Q: What does r2SCAN+U give for tetracalcium aluminoferrite (Ima2)?
A: The total spin moment is 0.00 μB per formula unit.